DFT results

crystal, symmetry, case, functional, remark, result
AuCa4Sb3, "I-42d, #122", -, r2SCAN meta-GGA, -, formation enthalpy -1.07 eV atom⁻¹
GaS6Y3, "Cmc2_1, #36", native S interstitial, r2SCAN with HSE06 band edges, -, (0/2+) transition level above the valence band 0.80 eV; (0/2+) transition level below the conduction band 2.30 eV; (2-/0) transition level above the valence band 2.25 eV; (2-/0) transition level below the conduction band 0.85 eV
In3Sc3Se8Zr, "R-3m, #166", Zr monovacancy, HSE06 hybrid DFT, further charges may be stable, (-/0) acceptor level above the valence band 0.00 eV; (-/0) acceptor level below the conduction band 0.29 eV; (2-/-) double acceptor level above the valence band 0.01 eV; (2-/-) double acceptor level below the conduction band 0.28 eV; (3-/2-) triple acceptor level above the valence band 0.03 eV; (3-/2-) triple acceptor level below the conduction band 0.26 eV
"film of crystalline Mo3Tc on a-ZrO2, with 2 O/nm² at the interface", -, -, r2SCAN meta-GGA, a learned potential made the glass, work function of the separated electrode 4.677 eV; unrelaxed W_sep 3.112 J m⁻²
Pb5S4Te, R-3m, "+2% biaxial strain in the (11-20) plane, other dimensions held", r2SCAN meta-GGA, -, theoretical minimum direct energy gap 0.863 eV
Y8SiTe3S3, R-3m, -, r2SCAN+rVV10, -, interband ε_2 averaged over 800–2500 nm 19
BBe2F2O3Tl, "R32, #155", -, r2SCAN meta-GGA, -, minimum boron–oxygen bond distance d_min 1.37 angstrom; minimum beryllium–fluorine bond distance d_min 1.53 angstrom; minimum thallium–fluorine bond distance d_min 2.82 angstrom
K2SbCl5, P21/c, -, HSE06 hybrid DFT, -, theoretical direct gap E_g^dir 4.24 eV; theoretical E_g^SOC 4.14 eV; theoretical lowest direct bandgap including spin-orbit interaction 4.16 eV
ILaO2Sr, "Cmcm, #63", -, r2SCAN+rVV10, -, energy spacing of the two uppermost valence bands 0.00 eV
AgRu2, "P-6m2, #187", -, DFT-LDA, -, magnetic moment per atom 0.00 Bohr magnetons per atom
Bi2Ca3Te6, "R-3m, #166", -, r2SCAN+rVV10, -, root-mean-square displacement of calcium along the c axis at 298 K 0.111 angstrom; rms displacement of Ca perpendicular to c at 298 K 0.106 angstrom; root-mean-square displacement of bismuth along the c axis at 298 K 0.126 angstrom; rms displacement of Bi perpendicular to c at 298 K 0.112 angstrom; root-mean-square displacement of tellurium along the c axis at 298 K 0.108 angstrom; rms displacement of Te perpendicular to c at 298 K 0.102 angstrom
AgCoSe2, C2/m, -, r2SCAN meta-GGA, -, reflectivity at 450 nm 36 %; reflectivity at 550 nm 46 %; reflectivity at 633 nm 44 %; reflectivity at 650 nm 44 %
matlockite-type EuFI, -, -, r2SCAN+rVV10, -, formation enthalpy -3.07 eV atom⁻¹
La2NiO5, "Cm, #8", -, r2SCAN+U, -, volumetric mass density 6.66 g/cm^3; energy above the convex hull of competing phases 78 meV per atom; electronic DOS g(E_F) 0.10 per eV per atom
Ca6NP2S, "P2_1/c, #14", -, r2SCAN meta-GGA, -, atomic volume 23.5 Å3/atom
C4H9FeN2O2S, "C2/m, #12", -, r2SCAN+rVV10, -, m_h at 19° to the (001) plane normal 22 m_e; m_h* (∥ b) 29 m_e
Ge3Si5, "R3m, #160", "+1.6% uniaxial strain along [0001], other dimensions held", HSE12s, -, lowest q = 0 optical phonon frequency ν_opt (minus sign if imaginary) 67.07 1/cm
Ca2HfS5Zn, "Cmc2_1, #36", at 300 K, r2SCAN meta-GGA, -, median mean free path of heat-carrying phonons 10 nm; v_median of heat-carrying phonons 2.0 km/s; median τ_ph (heat carriers) 5.4 ps
F6MgZn2, "P-31m, #162", at 600 K, r2SCAN meta-GGA, -, lattice thermal conductivity (κ_l) along [100] 3.1 W m-1 K-1; lattice thermal conductivity along the b axis 3.1 W m-1 K-1; c-axis lattice thermal conductivity 3.0 W m-1 K-1
B78N22 glass (2.094 g/cm3), -, -, r2SCAN+rVV10, a learned potential made the glass; the alloy has partly unmixed, harmonic phonon specific heat at 500 K 1.54 J/g·K; harmonic phonon specific heat at 600 K 1.69 J/g·K
BiIn6La, "Cmmm, #65", -, r2SCAN meta-GGA, -, EFG tensor eigenvalue V_zz for La 4.03 ×10²¹ V/m²; EFG asymmetry (La) 0.62; La quadrupolar coupling magnitude 20.0 MHz; highest pure quadrupole resonance frequency of lanthanum 4.12 MHz; EFG tensor eigenvalue V_zz for Bi 35.3 ×10²¹ V/m²; EFG asymmetry (Bi) 0.86
DyK2Te4Tm, "P2/m, #10", -, r2SCAN+rVV10, -, CBM effective mass 0.50 m_e
Y4PtPTe2, P2/m, -, r2SCAN+rVV10, "metallic, and in good metals electrons carry most of the heat", bulk/shear modulus ratio 1.95; longitudinal sound velocity v_L 4.30 km/s; transverse sound velocity 2.38 km/s; average acoustic velocity 2.65 km/s; Debye characteristic temperature 265 K; theoretical minimum κ_L 0.57 W m-1 K-1
P2VW, "P-3m1, #164", -, r2SCAN meta-GGA, -, shear modulus G 156 GPa; E-modulus 376 GPa; ν 0.21; volumetric mass density 8.92 g/cm^3; hydrostatic bulk modulus 210 GPa; universal anisotropy index A^U 0.79